r2SCAN predicts that Mg5Al7O16 (P2/m) has a magnetisation μ0M of 0.043 T and a spin polarization ratio at the Fermi level of -99 %. r2SCAN+U gives CsNiPdF6 (C2) a magnetisation μ0M of 0.21 T. r2SCAN+rVV10 predicts that NaGa2I8 (C2/m) has a magnetisation μ0M of 0.019 T and a spin polarization ratio at the Fermi level of 8 %. r2SCAN+U+rVV10 gives KCaMnCl6 (C2/c) a magnetisation μ0M of 0.18 T. r2SCAN predicts that Rh2MnIn (P4/mmm) has a magnetisation μ0M of 0.89 T and a spin polarization ratio at the Fermi level of 12 %. r2SCAN predicts that ZrTiCu4 (P4/mmm) has a magnetisation μ0M of 0.038 T and a spin polarization ratio at the Fermi level of 15 %. r2SCAN predicts that AgCu4F8 (C2/m) has a magnetisation μ0M of 0.18 T and a spin polarization ratio at the Fermi level of -100 %. r2SCAN predicts that Rh12ZnB6 (Im-3) has a magnetisation μ0M of 0.094 T and a spin polarization ratio at the Fermi level of 19 %. r2SCAN+rVV10 gives C12H34Gd2N2O26P4 (P-1) a magnetisation μ0M of 0.22 T. r2SCAN gives Sc4CoAg (F-43m) a magnetisation μ0M of 0.015 T and a spin polarization ratio at the Fermi level of -3 %. r2SCAN gives GdCo3Ga2 (P6/mmm) a magnetisation μ0M of 0.51 T and a spin polarization ratio at the Fermi level of 31 %. r2SCAN+rVV10 predicts that La5Ga2Te2 (Cmce) has a magnetisation μ0M of 0.12 T and a spin polarization ratio at the Fermi level of 43 %. r2SCAN predicts that YAg6F12 (R-3) has a magnetisation μ0M of 0.12 T and a spin polarization ratio at the Fermi level of -100 %. r2SCAN gives ScMn6Ge6 (Immm) a magnetisation μ0M of 0.81 T and a spin polarization ratio at the Fermi level of -15 %. r2SCAN predicts that V4Cr3Ga (P4/mmm) has a magnetisation μ0M of 0.031 T and a spin polarization ratio at the Fermi level of -19 %. r2SCAN+U gives RbBaPuBr6 (P-31c) a magnetisation μ0M of 0.15 T.